First-principles data

Within DFT (LDA), BaAl2As2 (No. 14) is found to have a total magnetic moment per formula unit of 0.00 μB.

Within DFT-r2SCAN, NbCo6Al5 (No. 65) (remark: other calculations of this phase find no net moment) is found to have a total spin moment per formula unit of 2.66 μB.

Ti3SiO (Cmcm) was studied in DFT-r2SCAN, where its total spin moment equals 0.00 μB/formula unit.

CoPt4Pd (No. 123) was studied in DFT-PBEsol, where its magnetic moment equals 2.97 μB/formula unit.

scheelite-type yttrium arsenate was studied in DFT-r2SCAN, where its total magnetic moment per formula unit equals 0.00 μB.

Within DFT-r2SCAN, InThMo2N5 (No. 3) is found to have a magnetic moment of 0.00 μB/formula unit.

Within DFT-r2SCAN, Al12W5O33 (No. 167) is found to have a magnetic moment per formula unit of 0.00 μB.

Within DFT-r2SCAN, Sr3Zn3Al2 (No. 63) is found to have a magnetic moment of 0.00 μB per formula unit.

Pt2Co5Cu (No. 65) was studied in DFT-HSE06 (remark: doubtful: it relaxed to a cell whose proportions differ from the given one's by over 8%; another spin order may be lower), where its total spin moment equals 11.46 μB per formula unit.

Within DFT-r2SCAN, Y4SiN3 (No. 194) is found to have a net moment of 0.00 μB per formula unit.

Within TPSS, CoRuAg (No. 107) (remark: another spin order may be lower) is found to have a net moment of 1.28 μB per formula unit.

HfZnAlGe (Pmmm) was studied in DFT-r2SCAN, where its total magnetic moment equals 0.00 μB/formula unit.

Within r2SCAN+rVV10, CdZnBe2Te4 (I-42m) is found to have a total magnetic moment of 0.00 μB/formula unit.

Within r2SCAN+rVV10, BaSiTeO6 (P312) is found to have a net moment of 0.00 μB per formula unit.

Y2Te2Se (No. 166) was studied in r2SCAN+rVV10, where its total spin moment equals 0.00 μB/formula unit.

YZrN2 (No. 166) was studied in DFT-r2SCAN, where its net moment per formula unit equals 0.00 μB.

Within r2SCAN+U, NaTeO2Cl (No. 63) is found to have a total magnetic moment of 0.00 μB per formula unit.

Within PBE+U, Mg4MnNi3O8 (R-3m) (remark: another spin order may be lower) is found to have a net moment of 10.99 μB/formula unit.

Cr5Ge3 (No. 140) was studied in DFT-r2SCAN, where its magnetic moment per formula unit equals 0.00 μB.

Cu3Ga5 (No. 140) was studied in DFT-r2SCAN, where its magnetic moment per formula unit equals 0.00 μB.

Within DFT-r2SCAN, Mn5Co2 (No. 166) is found to have a total spin moment per formula unit of 0.00 μB.

Within r2SCAN+rVV10, Ra3SbO (No. 221) is found to have a net magnetic moment per formula unit of 0.00 μB.

Within r2SCAN+rVV10, V5Te8 (No. 12) is found to have a magnetic moment of 9.18 μB per formula unit.

chalcopyrite CdGeAs2 (I-42d) was studied in r2SCAN+rVV10, where its magnetic moment per formula unit equals 0.00 μB.

Within DFT-r2SCAN, BaSrBe4N4 (No. 97) is found to have a magnetic moment of 0.00 μB per formula unit.

FeTi2TaO8 (No. 51) was studied in r2SCAN+U, where its total magnetic moment equals 0.00 μB per formula unit.

Within DFT-HSE06, Ca3BeV12O32 (No. 1) (remark: the magnetic order is undecided) is found to have a total spin moment of 4.00 μB per formula unit.

Sr5Nb5O17 (No. 71) was studied in DFT-PBEsol, where its magnetic moment equals 0.00 μB per formula unit.

Pd5Ni (No. 123) was studied in AM05, where its total magnetic moment equals 2.18 μB per formula unit.

Within DFT-r2SCAN, Ni4SnGe3 (Pmn21) is found to have a magnetic moment of 0.00 μB/formula unit.

RbTiSe2 (No. 15) was studied in DFT-PBEsol (remark: other calculations of this phase find no net moment), where its total magnetic moment equals 1.0 μB per formula unit.

FePt2Au (No. 166) was studied in r2SCAN+rVV10 (remark: other calculations of this phase find no net moment), where its total magnetic moment equals 3.78 μB/formula unit.